Computed values

LiTlSe$_2$ (P-3m1, trigonal) by HSEsol => volume of the conventional unit cell (Z = 1) 87.36 Å³
Pd$_2$Ni$_2$GeTi (P4mm, tetragonal) by PBEsol => volume of the conventional unit cell (6 atoms) 81.86 Å³